First-principles data

Task: estimate the DFT (r2SCAN) result for YbIn2 in P63/mmc, #194.
Answer: resistivity at 300 K (a) 16 μΩ cm and resistivity at 300 K (c) 37 μΩ cm